First-principles data

Calculations on CoNi [Pnma] with r2SCAN+rVV10 yield a net moment of 2.60 μB/formula unit.
With LDA (VWN), we obtain for MnFe2Ni5 [No. 65] (remark: another spin order may be lower) a net moment of 10.5 μB/formula unit.
With SCAN+rVV10, we obtain for BaGdO6I [No. 149] (remark: another spin order may be lower) a net moment of 7.00 μB/formula unit.
Calculations on Li4SbNi3O8 [R-3m] with DFT (r2SCAN) (remark: another spin order may be lower) yield a net moment of 5.01 μB/formula unit.
With DFT (r2SCAN), we obtain for Lu2RuZn [No. 123] a net moment of 0.00 μB/formula unit.
With r2SCAN+rVV10, we obtain for K4Na2O [I4/mmm] a net moment of 0.00 μB/formula unit.
Calculations on MnGaAlTe4 [No. 82] with DFT (r2SCAN) yield a net moment of 0.00 μB/formula unit.
With DFT (r2SCAN), we obtain for NdSbO4 [No. 14] (remark: 4f moments left out) a net moment of 0.00 μB/formula unit.
With optB88-vdW, we obtain for HfFe6Ge6 [No. 191] (remark: other calculations of this phase find no net moment) a net moment of 10.37 μB/formula unit.
With r2SCAN+rVV10, we obtain for Fe8Ge [No. 148] a net moment of 20.53 μB/formula unit.
Calculations on LiMg7GeV15O32 [No. 8] with r2SCAN+U yield a net moment of 0.00 μB/formula unit.
With r2SCAN+U, we obtain for Ga7Ti8IrF48 [No. 2] (remark: the magnetic order is undecided) a net moment of 8.00 μB/formula unit.
With vdW-DF3-opt2, we obtain for 1T-Nb2CS2 a net moment of 0.00 μB/formula unit.
Calculations on Cr3NbTi2N6 [No. 156] with DFT-PBEsol (remark: another spin order may be lower) yield a net moment of 6.82 μB/formula unit.
Calculations on In2Sn3Si2 [No. 2] with DFT (r2SCAN) yield a net moment of 0.00 μB/formula unit.
With DFT (r2SCAN), we obtain for WMoSi4 [No. 123] a net moment of 0.00 μB/formula unit.
Calculations on CaPd2Tl [No. 194] with DFT-PBE yield a net moment of 0.00 μB/formula unit.
With DFT-PBE, we obtain for Li5AlSe4 [P21/m] a net moment of 0.00 μB/formula unit.
With DFT (r2SCAN), we obtain for KTa2S4 [No. 25] a net moment of 0.00 μB/formula unit.
With DFT (r2SCAN), we obtain for Ca2Co3Zn14 [No. 166] a net moment of 4.22 μB/formula unit.
Calculations on CuV3O8 [No. 2] with r2SCAN+U yield a net moment of 0.00 μB/formula unit.
Calculations on Pd8Te [No. 139] with DFT (r2SCAN) yield a net moment of 0.00 μB/formula unit.
Calculations on FeCo4Pd [P6/mmm] with rVV10 (remark: another spin order may be lower) yield a net moment of 9.79 μB/formula unit.
With HISS, we obtain for hexagonal UPt3 a net moment of 1.82 μB/formula unit.